First-principles data

Ba8Si2Te7 [P2/c, No. 13]; r2SCAN+rVV10; unit cell volume (68 atoms) 2866 Å³
TaSi [Cmmm, No. 65]; PBEsol; unit cell volume (4 atoms) 61.40 Å³; volume per atom 15.35 Å³
InCuAgRh [Pmmm, No. 47]; vdW-DF-cx; unit-cell volume 61.97 Å³; number of atoms in the cell 4; volume per atom 15.49 Å³
TiZrHf6N2 [P4/mmm, No. 123]; PBEsol; conventional cell volume 174.4 Å³; number of formula units Z 1; volume per atom 17.44 Å³
Mn2Nb2O9 [C2/m]; r2SCAN+U; unit cell volume 279.8 Å³; number of formula units Z 2; volume per atom 10.76 Å³
Mo2W [P-1, No. 2]; HSE06; unit-cell volume 93.29 Å³; number of atoms in the cell 6; volume per atom 15.55 Å³
Zn2SnAs2I2 [P-4m2]; r2SCAN+rVV10; conventional cell volume (Z = 1) 207.5 Å³; volume per atom 29.65 Å³
hexagonal molybdenum phosphide; PBE; volume of the conventional unit cell (Z = 1) 29.27 Å³
BaCa3Rh6Cu2 [R3m]; r2SCAN+rVV10; cell volume (hexagonal axes) 636.0 Å³; number of atoms in the cell 36
Ga2SrAs2 [R-3m, No. 166]; r2SCAN+rVV10; unit cell volume (hexagonal axes, Z = 3) 361.6 Å³; volume per atom 24.11 Å³
W2NbHfSi2 [Amm2, No. 38]; HSE06; cell volume V (12 atoms) 192.0 Å³; volume per atom 16.00 Å³
V4MoCAs4 [P3m1]; PET-OMat-S (machine-learned potential); cell volume (10 atoms) 140.6 Å³; volume per atom 14.06 Å³
Zn2MnBa2As2O2 [I4/mmm, No. 139]; PET-OMat-S (machine-learned potential); unit cell volume 364.1 Å³; number of atoms in the cell 18
ordered Zr0.5Ti0.5O2 [Cm, No. 8]; PBEsol; volume of the unit cell 320.3 Å³; number of atoms in the cell 24
Ni2PdRu [P4/mmm, No. 123]; LDA; cell volume 47.65 Å³; number of atoms in the cell 4; volume per atom 11.91 Å³
RhSr4 [Fdd2, No. 43]; r2SCAN; cell volume V (40 atoms) 1782 Å³